Computed values

crystal; space group; method; remark; result
trigonal Ge₂Sb₂Se₅; P3̄m1; hybrid DFT (HSE06); -; calculated least direct gap 0.46 eV
CaHf2WO8; Cmmm; hybrid DFT (HSE06); -; "calculated least direct gap 4.13 eV; calculated band gap with spin-orbit coupling 3.89 eV; calculated least direct gap with spin-orbit coupling 4.10 eV"
orthorhombic MgYKSe₃; Cmcm; hybrid DFT (HSE06); -; "calculated least direct gap 3.36 eV; calculated band gap with spin-orbit coupling 3.15 eV; calculated least direct gap with spin-orbit coupling 3.25 eV"
triclinic CuSb₆O₁₆S₂; P1̄; r2SCAN+rVV10; -; "calculated least direct gap 1.37 eV; calculated band gap with spin-orbit coupling 1.35 eV"
monoclinic CF₄ (carbon tetrafluoride); C2/c; r2SCAN+rVV10; -; calculated least direct gap 10.57 eV
monoclinic Dy₂NdK₃Se₆; C2/m; hybrid DFT (HSE06); 4f levels left out; calculated least direct gap 3.17 eV
monoclinic MgBaRb₂Cl₆; P2₁/c; hybrid DFT (HSE06); -; "calculated least direct gap 6.71 eV; calculated band gap with spin-orbit coupling 6.62 eV"
monoclinic K₃MnAs₂O₈; C2/m; hybrid DFT (HSE06); -; calculated least direct gap 3.00 eV